{"formula": "YNiIr2B", "sg": "P4/mmm", "xc": "r2SCAN", "mean net atomic charge of Y from Bader analysis [e]": 1.78, "mean net atomic charge of Ni from Bader analysis [e]": -0.01, "mean net atomic charge of Ir from Bader analysis [e]": -0.83, "mean net atomic charge of B from Bader analysis [e]": -0.12}
{"formula": "monoclinic HfTiN2(201) surface", "sg": "#12", "xc": "r2SCAN", "work function φ [eV]": 3.25}
{"formula": "tetragonal NdOs4B4(001) surface", "sg": "#86", "case": "outermost layer Os2B2, subsurface Nd", "xc": "r2SCAN", "isotropic surface stress f (tensile positive) [N/m]": 2.7}
{"formula": "Zr2CoAl3", "sg": "R-3m", "xc": "r2SCAN", "compression modulus [GPa]": 125}